Computed values

GeSi4C [No. 8]
functional: GFN1-xTB (tight binding)
volume of the unit cell: 223.3 Å³
number of formula units Z: 2
volume per atom: 18.61 Å³

InAlNSb [No. 160]
functional: PET-OMAD-S (machine-learned potential)
volume of the unit cell (hexagonal axes, 12 atoms): 256.1 Å³
volume per atom: 21.34 Å³

ZrTa2C [No. 65]
functional: r2SCAN meta-GGA
volume of the unit cell (Z = 2): 130.1 Å³

SmCr2Mn5C2 [No. 65]
functional: DFT (PBE)
volume of the unit cell: 454.0 Å³
number of formula units Z: 4
volume per atom: 11.35 Å³

In2Ga4AlP7 [No. 44]
functional: PET-OMat-S+D3(BJ) (machine-learned potential)
volume of the unit cell (Z = 2): 605.5 Å³

MgHg2 [No. 12]
functional: MACE-MPA-0 (machine-learned potential)
remark: doubtful: it relaxed to a cell whose proportions differ from the given one's by over 8%
volume of the unit cell: 272.0 Å³
number of atoms in the cell: 12
volume per atom: 22.67 Å³

Rb3KCd2Pb2 [Pm]
functional: PET-OMAD-S (machine-learned potential)
volume of the unit cell: 324.7 Å³
number of atoms in the cell: 8

AuGaSe2 [No. 12]
functional: rMS-RPBEl
volume of the unit cell (8 atoms): 194.7 Å³

In2SnS [No. 43]
functional: DFT (PBEsol)
volume of the unit cell (Z = 8): 977.1 Å³
volume per atom: 30.53 Å³

ZrTiSe4 [No. 5]
functional: r2SCAN+D3(BJ)
volume of the unit cell: 1138 Å³
number of formula units Z: 8

NaCaYF6 [P3]
functional: r2SCAN meta-GGA
volume of the unit cell (Z = 1): 109.0 Å³

BaLaThCu2AuBi4 [No. 9]
functional: r2SCAN+rVV10
volume of the unit cell (40 atoms): 1071 Å³

4H-Cu [P63/mmc]
functional: EAM (force field)
volume of the unit cell (4 atoms): 47.18 Å³
volume per atom: 11.79 Å³

Ta2Nb2TiN5 [No. 187]
functional: PET-OMat-S (machine-learned potential)
volume of the unit cell: 108.0 Å³
number of atoms in the cell: 10
volume per atom: 10.80 Å³

Au6IBr3 [No. 63]
functional: r2SCAN meta-GGA
volume of the unit cell: 1154 Å³
number of formula units Z: 4
volume per atom: 28.84 Å³

SnPbGe2 [No. 160]
functional: DFT (PBE)
volume of the unit cell (hexagonal axes, Z = 3): 378.0 Å³